At the DFT-HSE06 level, glassy Ge29Si10Se20.7S40.3 (remark: a learned potential made the glass) shows a calculated electronic band gap ignoring tail states of 2.570 eV.